a-SiO<sub>2</sub>-B<sub>2</sub>O<sub>3</sub>-Al<sub>2</sub>O<sub>3</sub>-SrO (19.2 mol% B<sub>2</sub>O<sub>3</sub>, 10.3 mol% SrO and 9 mol% Al<sub>2</sub>O<sub>3</sub>, balance SiO<sub>2</sub>) by r²SCAN+rVV10 (remark: a learned potential made the glass) -> vibrational entropy at 300 K 1.77 k_B per atom, vibrational zero-point energy 107 meV/atom
MnPd9Ga2 [P4/mmm] by r2SCAN -> energy above hull (E_hull) 40 meV/atom, E_coh per atom 4.24 eV atom⁻¹, total density of states (TDOS) at EF 0.74 per eV per atom, Sommerfeld constant without mass enhancement 20.8 mJ/(mol K²), theoretical density 10.85 g/cm^3
Cu3Au-type TiIr₃ by PBEsol -> αV/3 (300 K) 6.511 10⁻⁶/K, mean Gruneisen parameter ⟨γ⟩ (300 K) 2.268, Cp(300 K) 97.32 J/(mol K), absolute entropy at 298.15 K 130.36 J/(mol K)
Mn₂SnS₄ [Cmmm] by r2SCAN -> heat capacity at constant volume (50 K) 41.3 J/(mol K), heat capacity at constant volume (100 K) 98.7 J/(mol K), heat capacity at constant volume (200 K) 147.0 J/(mol K), heat capacity at constant volume (298 K) 161.0 J/(mol K), heat capacity at constant volume (600 K) 170.8 J/(mol K), heat capacity at constant volume (1000 K) 173.6 J/(mol K)